Simulation summary

r2SCAN run on Ni2PtSb (space group P4/mmm) finished: absorption cross section per unit volume of a small sphere in water from 400 to 700 nm = 15 μm²/μm³, absorption cross section per unit volume of a small sphere in water from 700 to 1350 nm = 3.2 μm²/μm³
r2SCAN run on Li₂ScHfPd₂In₂ (space group P-4m2, tetragonal) finished: absorption cross section per unit volume of a small sphere in water from 400 to 700 nm = 11 μm²/μm³, absorption cross section per unit volume of a small sphere in water from 700 to 1350 nm = 1.9 μm²/μm³